compound	symmetry	case	functional	remark	result	expt.
Sr2IrPtN	P4/mmm	-	DFT (r2SCAN)	-	energy above hull 69 meV/atom; cohesive energy 4.96 eV/atom; states at Fermi level 0.19 per eV per atom; unenhanced Sommerfeld coefficient 2.25 mJ/(mol K²); density 8.89 g/cm³; formation energy with spin-orbit coupling -0.680 eV/atom	-
CaLaMnMoO6	Pc	-	r²SCAN+U	-	isochoric heat capacity (50 K) 34 J/(mol K); isochoric heat capacity (100 K) 92 J/(mol K); isochoric heat capacity (200 K) 168 J/(mol K); isochoric heat capacity (298 K) 203 J/(mol K); isochoric heat capacity (600 K) 236 J/(mol K); isochoric heat capacity (1000 K) 244 J/(mol K)	-
Pd2AuZn9	P4/mmm	-	DFT (r2SCAN)	-	energy above hull 28 meV/atom; cohesive energy 2.36 eV/atom; states at Fermi level 0.28 per eV per atom; unenhanced Sommerfeld coefficient 8.0 mJ/(mol K²); density 9.74 g/cm³; formation energy with spin-orbit coupling -0.285 eV/atom	-
InAlP2	Pmm2	-	DFT (PBEsol)	-	lowest optical phonon at the zone centre (negative if imaginary) 51.15 cm⁻¹; mean linear thermal expansion coefficient at 300 K 2.841 10⁻⁶/K; mean Grüneisen parameter at 300 K 0.412; heat capacity at constant pressure at 300 K 86.80 J/(mol K); entropy at 298.15 K 110.40 J/(mol K)	-
RhCo2Ni2Al5	P4/mmm	(110) surface plane, 4.0 Å film	PBEsol+DMFT	-	electronic heat capacity coefficient γ 56.54 mJ/(mol K²)	-
La3Au2Zn	Cmmm	-	DFT (r2SCAN)	-	energy above hull 39 meV/atom; cohesive energy 4.02 eV/atom; states at Fermi level 0.70 per eV per atom; unenhanced Sommerfeld coefficient 9.96 mJ/(mol K²); density 9.05 g/cm³; formation energy with spin-orbit coupling -0.686 eV/atom	-
ordered Hf0.75Zr0.25O2	I-42m	-	DFT (r2SCAN)	-	vibrational entropy (50 K) 5.1 J/(mol K); vibrational entropy (100 K) 16.8 J/(mol K); vibrational entropy (200 K) 40.5 J/(mol K); vibrational entropy (298 K) 60.9 J/(mol K); vibrational entropy (600 K) 105.6 J/(mol K); vibrational entropy (1000 K) 141.9 J/(mol K)	-
Pd3AgAu	C2/m	-	DFT (r2SCAN)	-	energy above hull 14 meV/atom; cohesive energy 3.79 eV/atom; states at Fermi level 0.91 per eV per atom; unenhanced Sommerfeld coefficient 10.75 mJ/(mol K²); density 13.07 g/cm³; formation energy with spin-orbit coupling -0.074 eV/atom	-
TbNi6Ge4	R-3m	-	r²SCAN, quasi-harmonic to first order, at constant pressure, with the electrons' part, if any	-	heat capacity at constant pressure at 300 K by r2SCAN 278 J/(mol K)	-
Ca6HfS8	Fm-3m	-	DFT (r2SCAN)	-	vibrational entropy (50 K) 27 J/(mol K); vibrational entropy (100 K) 114 J/(mol K); vibrational entropy (200 K) 292 J/(mol K); vibrational entropy (298 K) 424 J/(mol K); vibrational entropy (600 K) 674 J/(mol K); vibrational entropy (1000 K) 862 J/(mol K)	-
La2MgNiO6	R-3	-	r²SCAN+U	-	isochoric heat capacity (50 K) 30 J/(mol K); isochoric heat capacity (100 K) 79 J/(mol K); isochoric heat capacity (200 K) 154 J/(mol K); isochoric heat capacity (298 K) 193 J/(mol K); isochoric heat capacity (600 K) 232 J/(mol K); isochoric heat capacity (1000 K) 243 J/(mol K)	-
Ru2Pt2NiAl5	P4/mmm	-	PBEsol+DMFT	-	electronic heat capacity coefficient γ 8.44 mJ/(mol K²)	-
Ca2Au2Hg3	Cmmm	-	DFT (r2SCAN)	-	energy above hull 12 meV/atom; cohesive energy 2.34 eV/atom; states at Fermi level 0.35 per eV per atom; unenhanced Sommerfeld coefficient 5.74 mJ/(mol K²); density 10.5 g/cm³; formation energy with spin-orbit coupling -0.588 eV/atom	-
TiRhCu2	I4/mmm	-	PBEsol+DMFT	-	electronic heat capacity coefficient γ 4.476 mJ/(mol K²)	-
Y2FeAl3	P63/mmc	-	DFT (r2SCAN)	-	energy above hull 12 meV/atom; cohesive energy 4.39 eV/atom; states at Fermi level 0.64 per eV per atom; unenhanced Sommerfeld coefficient 9.06 mJ/(mol K²); density 4.48 g/cm³	-
Y4FeRuCo2	Pm	+0.75% biaxial strain in the (010) plane	PBEsol+DMFT	-	electronic heat capacity coefficient γ 53.472 mJ/(mol K²)	-
La4AsP2	Cmcm	-	r²SCAN+rVV10	-	energy above hull 31 meV/atom; cohesive energy 5.41 eV/atom; states at Fermi level 0.50 per eV per atom; unenhanced Sommerfeld coefficient 8.26 mJ/(mol K²); density 5.60 g/cm³	-
AgBi3O6	P21/c	-	r²SCAN, harmonic	-	ratio of the lowest phonon gap's upper edge to its lower (1 if there is no gap) by r2SCAN 1.04; zero-point energy by r2SCAN 46.1 meV per atom; vibrational entropy at 298 K by r2SCAN 299 J/(mol K)	-
Cr4Co8Al3Ge	R-3m	-	DFT (r2SCAN)	-	energy above hull 50 meV/atom; cohesive energy 4.33 eV/atom; states at Fermi level 0.46 per eV per atom; unenhanced Sommerfeld coefficient 17.4 mJ/(mol K²); density 7.59 g/cm³	-
Sc8IrAu2	C2/m	-	DFT (r2SCAN)	-	energy above hull 10 meV/atom; cohesive energy 4.83 eV/atom; states at Fermi level 0.36 per eV per atom; unenhanced Sommerfeld coefficient 9.2 mJ/(mol K²); density 6.75 g/cm³; formation energy with spin-orbit coupling -0.656 eV/atom	-
La3In2Al4	C2/m	-	DFT (r2SCAN)	-	energy above hull 20 meV/atom; cohesive energy 4.00 eV/atom; states at Fermi level 0.50 per eV per atom; unenhanced Sommerfeld coefficient 10.53 mJ/(mol K²); density 5.16 g/cm³	-
ZnSnAsP	Cc	-	DFT (r2SCAN)	-	isochoric heat capacity (50 K) 28.8 J/(mol K); isochoric heat capacity (100 K) 57.6 J/(mol K); isochoric heat capacity (200 K) 83.6 J/(mol K); isochoric heat capacity (298 K) 92.0 J/(mol K); isochoric heat capacity (600 K) 97.6 J/(mol K); isochoric heat capacity (1000 K) 99.2 J/(mol K)	-
Nb2Ir2GaSb	I-42d	-	DFT (r2SCAN)	-	isochoric heat capacity (50 K) 35.4 J/(mol K); isochoric heat capacity (100 K) 91.8 J/(mol K); isochoric heat capacity (200 K) 130.8 J/(mol K); isochoric heat capacity (298 K) 140.4 J/(mol K); isochoric heat capacity (600 K) 147.6 J/(mol K); isochoric heat capacity (1000 K) 148.8 J/(mol K)	-
Sc3Ru2Pt	P-3m1	-	DFT (r2SCAN)	-	energy above hull 0.0 meV/atom; cohesive energy 5.96 eV/atom; states at Fermi level 0.42 per eV per atom; unenhanced Sommerfeld coefficient 5.94 mJ/(mol K²); density 8.87 g/cm³; formation energy with spin-orbit coupling -0.895 eV/atom	-
EuZn2As2	P-3m1	-	DFT (r2SCAN)	-	energy above hull 0.0 meV/atom; cohesive energy 3.00 eV/atom; states at Fermi level 0.09 per eV per atom; unenhanced Sommerfeld coefficient 1.10 mJ/(mol K²); density 6.64 g/cm³	-
BiGeF7	P21	-	DFT (r2SCAN)	-	vibrational entropy (50 K) 23.4 J/(mol K); vibrational entropy (100 K) 70.2 J/(mol K); vibrational entropy (200 K) 158.4 J/(mol K); vibrational entropy (298 K) 227.7 J/(mol K); vibrational entropy (600 K) 369.0 J/(mol K); vibrational entropy (1000 K) 479.7 J/(mol K)	-
413 MAX phase AlTi4N3	-	-	r²SCAN with the coupling to phonons	-	Sommerfeld coefficient γ in r2SCAN 2.76 mJ/(mol K²)	Sommerfeld coefficient = 8.16 mJ/(mol K²) (adiabatic calorimetry)
Zr3Al4C6	R-3m	-	DFT (r2SCAN)	-	vibrational entropy (50 K) 4 J/(mol K); vibrational entropy (100 K) 31 J/(mol K); vibrational entropy (200 K) 110 J/(mol K); vibrational entropy (298 K) 190 J/(mol K); vibrational entropy (600 K) 376 J/(mol K); vibrational entropy (1000 K) 532 J/(mol K)	-
Sc2V2SnGe	I4mm	double counting: fixed, bands: r2scan, kelvin: 600	r²SCAN+DMFT at 600 K with a fixed double counting	-	magnetic ions' share of the states at the poorer edge of the gap by DMFT, taken as 0 if there is no gap or a wide band sets it 0.00 %; electronic heat capacity coefficient by DMFT 22.8 mJ/(mol K²)	-
a-Hf0.76La0.14Al0.1Ox	-	-	r²SCAN+rVV10	a learned potential made the glass	vibrational entropy at 300 K 2.47 k_B per atom; zero-point energy 67.1 meV/atom	-
BaMgPt2Zn	I-4m2	-	DFT (r2SCAN)	-	energy above hull 33 meV/atom; cohesive energy 4.09 eV/atom; states at Fermi level 0.33 per eV per atom; unenhanced Sommerfeld coefficient 3.85 mJ/(mol K²); density 9.47 g/cm³; formation energy with spin-orbit coupling -0.733 eV/atom	-
Ca2Ga7Ge	P-4m2	-	DFT (r2SCAN)	-	energy above hull 47 meV/atom; cohesive energy 3.16 eV/atom; states at Fermi level 0.21 per eV per atom; unenhanced Sommerfeld coefficient 5.0 mJ/(mol K²); density 5.27 g/cm³	-